Simulation summary

formula  space group  method  lowest G₀W₀-BSE excitation energy at Q = 0 [eV]  calculated binding energy of the exciton associated with the optical gap [eV]
RhS₆Sc₃  #146  G0W0 with the Bethe-Salpeter equation (from r2SCAN)  1.79  0.13